* FeIn4 [Im-3m]: PBEsol+DMFT Sommerfeld constant 30.795 mJ/(mol K²)